Simulation summary

TiO2 (P-31m) was studied in r²SCAN, where its density equals 4.30 g/cm³, its energy above competing phases equals 65 meV/atom and its cohesive energy equals 6.72 eV/atom. When TiO2 (rutile, P42/mnm) is measured, the density is 4.25 g/cm³ (from X-ray cell). When TiO2 (tetragonal) is measured, the cohesive energy is 1905 kJ/mol (atomization energy at 0 K).

SrCu2P2 (I4/mmm) was studied in r²SCAN, where its density equals 5.53 g/cm³.

Within GGA-PBEsol, Mo2BC (Cmcm) is found to have a density of 8.76 g/cm³, an energy above competing phases of 52 meV/atom and a states at Fermi level of 0.36 per eV per atom. In experiments on it, the density is 8.74 g/cm³ (from unit cell).

Within HSE, RbLiMgO2 (C2/m) is found to have a density of 3.539 g/cm³, a mean distance to the nearest neighbour of 2.161 Å, a lattice constant a of 10.89 Å, a lattice constant b of 3.395 Å, a lattice constant c of 8.508 Å and a β of the conventional cell of 117.5 °.

Within r²SCAN, SnGeTe2 (P2/m) is found to have a density of 5.62 g/cm³, an energy above competing phases of 12 meV/atom and a cohesive energy of 3.07 eV/atom.

Sn3Si4C5 (P3m1) was studied in r²SCAN, where its density equals 4.688 g/cm³, its mean distance to the nearest neighbour equals 1.961 Å, its lattice constant a equals 3.285 Å, its lattice constant c equals 20.03 Å and its mean distance from the Sn site to its first shell of neighbours equals 2.872 Å.

Cr2B2P (C2/m) was studied in r²SCAN, where its density equals 4.34 g/cm³, its energy above competing phases equals 255 meV/atom, its cohesive energy equals 4.76 eV/atom and its states at Fermi level equals 0.44 per eV per atom.

Within r²SCAN, Ba8Hf3Ta4O24 (I4/mmm) is found to have a density of 8.01 g/cm³, an energy above competing phases of 30 meV/atom and a cohesive energy of 6.89 eV/atom.

AlSbAs2 (Pnma) was studied in r2SCAN+rVV10, where its density equals 4.96 g/cm³, its energy above competing phases equals 96 meV/atom and its cohesive energy equals 3.38 eV/atom.

Within r2SCAN+U, Cu3VO4 (Cm) is found to have a density of 5.51 g/cm³ and an energy above competing phases of 3 meV/atom.

Within r²SCAN, Li2I3BrF2 (I4mm) is found to have a density of 3.767 g/cm³, a mean distance to the nearest neighbour of 2.571 Å, a lattice constant a of 5.368 Å, a lattice constant c of 15.68 Å and a mean distance from the Li site to its 4 nearest neighbours of 2.689 Å.

Within r2SCAN+rVV10, AlVO4 (P3_121) is found to have a density of 2.69 g/cm³, an energy above competing phases of 56 meV/atom and a cohesive energy of 6.18 eV/atom.

Sr3As4Te3 (P2/c) was studied in r2SCAN+rVV10, where its density equals 4.96 g/cm³, its energy above competing phases equals 23 meV/atom and its cohesive energy equals 3.76 eV/atom.

Within r²SCAN, BaPd2Zn2 (I4/mmm) is found to have a density of 7.54 g/cm³, an energy above competing phases of 58 meV/atom, a cohesive energy of 3.16 eV/atom and a states at Fermi level of 0.34 per eV per atom.

Within r2SCAN+rVV10, CaYZnGaAs2O2 (R3m) is found to have a density of 5.08 g/cm³, an energy above competing phases of 117 meV/atom and a cohesive energy of 4.77 eV/atom.

Within r2SCAN+rVV10, amorphous Sb11Te69Se11S9 (remark: a learned potential made the glass) is found to have a density of 5.479 g/cm³, a mean coordination of 2.286, a mean bond length of 2.745 Å and a formation energy of 0.049 eV/atom.

Hg2TeSe (Cmmm) was studied in r2SCAN+rVV10, where its density equals 7.54 g/cm³, its energy above competing phases equals 67 meV/atom, its cohesive energy equals 1.81 eV/atom and its states at Fermi level equals 0.01 per eV per atom.

Within r²SCAN, Ca2NiAg (C2/m) is found to have a density of 4.00 g/cm³, an energy above competing phases of 6 meV/atom, a cohesive energy of 3.13 eV/atom and a states at Fermi level of 0.60 per eV per atom.

CuAsF6 (C2/m) was studied in r²SCAN, where its density equals 3.83 g/cm³.

ZnGaSi2P4 (C2) was studied in r2SCAN+rVV10, where its density equals 3.39 g/cm³, its energy above competing phases equals 29 meV/atom and its cohesive energy equals 3.91 eV/atom.

SiPLaOx glass (Si:P:La = 86:8:6) was studied in r2SCAN+rVV10 (remark: a learned potential made the glass), where its density equals 2.592 g/cm³, its Young's modulus equals 70.5 GPa, its mean coordination of the cations equals 4.17, its mean bond length equals 1.699 Å and its formation energy equals -2.96 eV/atom.

Within r²SCAN, Mn3Co5Pd2 (P3m1) is found to have a density of 8.650 g/cm³, a mean distance to the nearest neighbour of 2.534 Å, a lattice constant a of 2.698 Å, a lattice constant c of 20.47 Å and a mean distance from the Mn site to its 12 nearest neighbours of 2.652 Å.

Y5SbTe4 (I4/m) was studied in GGA-PBEsol, where its density equals 6.33 g/cm³, its energy above competing phases equals 16 meV/atom and its states at Fermi level equals 0.54 per eV per atom.

Within a learned potential, Si0.59Al0.36Ti0.05Ox glass is found to have a density of 2.407 g/cm³, a number density of 70.720 atoms/nm³ and a mean coordination of the cations of 4.110.

Within r2SCAN+U, Ti3SiO8 (P-42_1m) is found to have a density of 4.25 g/cm³.

Mn2MoO6 (P-1) was studied in r2SCAN+U, where its density equals 5.11 g/cm³ and its energy above competing phases equals 23 meV/atom.

Within r2SCAN+U+rVV10, AuVCl6 (P-1) is found to have a density of 3.49 g/cm³ and an energy above competing phases of 36 meV/atom.

Within r²SCAN, InSn3 (P-4m2) is found to have a density of 5.53 g/cm³, an energy above competing phases of 69 meV/atom, a cohesive energy of 2.98 eV/atom and a states at Fermi level of 0.37 per eV per atom.

K3MoN3 (Cmcm) was studied in SCAN, where its density equals 3.10 g/cm³.

K3Ag2 (C2/c) was studied in r²SCAN, where its density equals 2.91 g/cm³, its energy above competing phases equals 67 meV/atom, its cohesive energy equals 1.59 eV/atom and its states at Fermi level equals 0.35 per eV per atom.

Within r²SCAN, Au3Mg4 (I4/mmm) is found to have a density of 9.103 g/cm³, a mean distance to the nearest neighbour of 2.791 Å, a lattice constant a of 3.365 Å, a lattice constant c of 22.17 Å and a mean distance from the Mg site to its 12 nearest neighbours of 3.005 Å.

Within a learned potential, amorphous As39Sb7Se54 is found to have a density of 4.424 g/cm³, a number density of 33.140 atoms/nm³ and a mean coordination of 2.482.